According to PBEsol, Pd2HfO6 in P-31m, no. 162 has a cell volume (Z = 1) of 99.08 Å³.
At the PET-OMat-S (machine-learned potential) level, Mg2PCl in P-4m2, no. 115 shows a unit-cell volume (Z = 1) of 112.3 Å³ and a volume per atom of 28.08 Å³.
At the r2SCAN level, stephanite (Ag5SbS4) shows a cell volume V of 849.2 Å³ and a number of atoms in the cell of 40.
According to r2SCAN, trigonal dititanium carbide in R-3m, no. 166 has a conventional cell volume (hexagonal axes) of 118.7 Å³ and a number of formula units Z of 3.
At the r2SCAN+U+rVV10 level, Fe2NiCl6 in C2/c, no. 15 shows a volume of the conventional unit cell of 803.2 Å³, a number of atoms in the cell of 36 and a volume per atom of 22.31 Å³.
At the r2SCAN+D3(BJ) level, NbTiLu2Ge2 in P-4m2, no. 115 shows a unit-cell volume of 117.8 Å³ and a number of formula units Z of 1.
At the r2SCAN level, SnRuCeH2 in P63/mmc, no. 194 shows a unit cell volume of 153.2 Å³, a number of formula units Z of 2 and a volume per atom of 15.32 Å³.
According to r2SCAN+rVV10, Pu2Ba2KO6F in Cmc21, no. 36 has a unit cell volume of 854.9 Å³ and a number of formula units Z of 4.
At the HISS level, Y2GeSe in R-3m, no. 166 shows a volume of the unit cell (hexagonal axes, Z = 3) of 300.9 Å³.
At the HISS level, Pd3La2Ca in P4/mmm, no. 123 shows a volume of the unit cell of 146.5 Å³ and a number of atoms in the cell of 6.
At the r2SCAN level, Ca2SrF6 in P-3m1, no. 164 shows a unit cell volume of 128.9 Å³, a number of atoms in the cell of 9 and a volume per atom of 14.33 Å³.
At the r2SCAN level, V3Ta2P2 in C2/m, no. 12 shows a cell volume (Z = 2) of 195.4 Å³.
According to r2SCAN, RhAsSe in P213, no. 198 has a cell volume V (Z = 4) of 212.7 Å³.
At the rVV10 level, C10Cl4N4S4 in P21/c, no. 14 shows a volume of the conventional unit cell of 734.9 Å³ and a number of formula units Z of 2.
According to r2SCAN, Al2IrHf6 in P-62m, no. 189 has a cell volume (9 atoms) of 180.5 Å³.
According to LDA, TlSiTe3 in C2/m, no. 12 has a unit cell volume of 611.9 Å³, a number of formula units Z of 4 and a volume per atom of 30.60 Å³.
According to r2SCAN, Ir2Fe3 in C2/m, no. 12 has a volume of the unit cell of 130.1 Å³, a number of formula units Z of 2 and a volume per atom of 13.01 Å³.
At the r2SCAN+rVV10 level, NpBi2Rb3S6 in C2/m, no. 12 shows a unit cell volume of 683.5 Å³, a number of formula units Z of 2 and a volume per atom of 28.48 Å³.
According to r2SCAN, AlMn2 in I4/mmm, no. 139 has a unit cell volume of 67.73 Å³, a number of formula units Z of 2 and a volume per atom of 11.29 Å³.
At the r2SCAN level, SnY4N5 in I4/m, no. 87 shows a volume of the conventional unit cell (Z = 2) of 292.6 Å³ and a volume per atom of 14.63 Å³.
According to PBE, Co2HoS4 in P4/nbm, no. 125 has a cell volume (Z = 2) of 261.7 Å³ and a volume per atom of 18.69 Å³.
At the r2SCAN level, Ba2HgSb2 in Ibam shows a unit cell volume (Z = 4) of 770.2 Å³ and a volume per atom of 38.51 Å³.
According to GFN1-xTB (tight binding), AlIn4P5 in I-4m2, no. 119 has a volume of the unit cell of 507.6 Å³ and a number of formula units Z of 2.
At the PET-OMAD-S+D3(BJ) (machine-learned potential) level, LiNbO3-type ZnSnO3 in R3c shows a volume of the unit cell (hexagonal axes) of 333.0 Å³, a number of formula units Z of 6 and a volume per atom of 11.10 Å³.
At the r2SCAN level, GaTeI in R3m, no. 160 shows a conventional cell volume (hexagonal axes) of 327.6 Å³ and a number of formula units Z of 3.
At the rVV10 level, MoTiS3Se in P3m1, no. 156 shows a cell volume V of 118.4 Å³ and a number of formula units Z of 1.
At the LDA level, MgPtIn in F-43m shows a cell volume of 241.2 Å³ and a number of atoms in the cell of 12.
According to LDA, ZnHgTe2 in R-3m, no. 166 has a cell volume (hexagonal axes) of 296.5 Å³, a number of formula units Z of 3 and a volume per atom of 24.71 Å³.
According to optPBE-vdW, AgZn5 in P4/mmm, no. 123 has a cell volume V (6 atoms) of 95.25 Å³ and a volume per atom of 15.88 Å³.
According to HSE06, AuPd3Sc4 in Pm, no. 6 has a unit cell volume (8 atoms) of 152.6 Å³.
According to HSE06+D3, skippenite (Bi2TeSe2) has a conventional cell volume (hexagonal axes) of 433.9 Å³ and a number of atoms in the cell of 15.
According to PBE+U, CdMn2GeO5 in P4/nmm has a cell volume (18 atoms) of 237.2 Å³.